When Mg3Zn4Se7 [R3m] is calculated with r²SCAN, the Debye temperature from elastic constants is 265.7 K. When La2C [P4/mmm] is calculated with PBEsol, the Debye temperature from elastic constants is 256.3 K. When As2CaN4 [Cc, monoclinic] is calculated with PET-OMat-S (machine-learned potential), the Debye temperature from elastic constants is 421.4 K. When VMnGa [I4mm] is calculated with HSE06, the Debye temperature from elastic constants is 548.3 K. We ran r²SCAN on Nb5Cd [Cmmm] and found that its Debye temperature from elastic constants is 314.3 K. We ran PBEsol on Ga2N4SnZn [I-42m, tetragonal] and found that its Debye temperature from elastic constants is 519.4 K. We ran PBEsol on HfK2Li2Se4 [C2/m, monoclinic] and found that its Debye temperature from elastic constants is 247.2 K.